Calculated properties

compound & space group & system & functional & result \\
\hline
antiperovskite Ho$_{3}$SnC (100) & - & - & RPBE & adsorption energy of N by RPBE -2.36 eV \\
LaNiC2 & Amm2 & (111) surface & RPBE & adsorption energy of N by RPBE -1.09 eV \\
W$_{3}$B$_{2}$ (111) & Cmmm, orthorhombic & - & RPBE & adsorption energy of N by RPBE -1.53 eV; adsorption energy of O by RPBE -1.11 eV; adsorption energy of N less that of O by RPBE -0.41 eV \\
HoNiC & P42/mmc & (101) surface & RPBE & adsorption energy of N by RPBE -1.18 eV \\
LaRh$_{6}$Ge$_{4}$ (20$\bar{2}$1) & P$\bar{6}$m2, hexagonal & - & RPBE & adsorption energy of N by RPBE -0.10 eV; adsorption energy of O by RPBE -0.31 eV; adsorption energy of N less that of O by RPBE 0.22 eV \\